First-principles data

Calculations on Br2Pt2Se [Immm] with r²SCAN+rVV10 yield a magnetic moment of 0.00 μB per atom. With DFT-r2SCAN, we obtain for HgPbSr [P63mc] a magnetic moment of 0.00 μB per atom. With r²SCANh, we obtain for rutile O2Ti a magnetic moment of 0.00 μB per atom. With r²SCAN+rVV10, we obtain for Cs2LiO4V [Cmc21] a magnetic moment of 0.00 μB per atom. With r²SCAN+rVV10, we obtain for KCaCl3 [R3c] a magnetic moment of 0.00 μB per atom. With DFT (LDA), we obtain for MgSiSr [P4/nmm] a magnetic moment of 0.00 μB per atom. With r²SCAN+U+rVV10, we obtain for Cl3NaV [Cmcm] a magnetic moment of 0.00 μB per atom. With DFT-r2SCAN, we obtain for Dy2Ge2In [P4/mbm] (remark: 4f moments left out) a magnetic moment of 0.00 μB per atom. With DFT-PBEsol, we obtain for H5NiTi4 [Imm2] a magnetic moment of 0.00 μB per atom. With DFT-r2SCAN, we obtain for AlLaSi5Sr5 [Amm2] a magnetic moment of 0.00 μB per atom. With r²SCAN+rVV10, we obtain for BiMg2RbTe [I4mm] a magnetic moment of 0.00 μB per atom. With DFT-r2SCAN, we obtain for Ac2O12Rb3Ta3 [R3] a magnetic moment of 0.00 μB per atom.